First-principles data

orthorhombic BiNbO4 [Cmc21], -2% uniaxial strain along [100] by HSE06 → distance from Bi to its farthest first-shell neighbor 2.764 Å, mean lateral strain ε_lat 1.063 %